Crystal; Space group; Method; Result
Li2AuAs; P63/mmc; HSE06; "cell volume 134.6 Å³; number of formula units Z 2"
TaRu2In; Fm-3m, #225; LDA; "cell volume 245.9 Å³; number of atoms in the cell 16; volume per atom 15.37 Å³"
Sn3GeS8; P2/m, #10; PBE+D3; "cell volume 269.7 Å³; number of atoms in the cell 12"
ScAsTe; P4/nmm; r2SCAN; "cell volume (Z = 2) 134.2 Å³; volume per atom 22.37 Å³"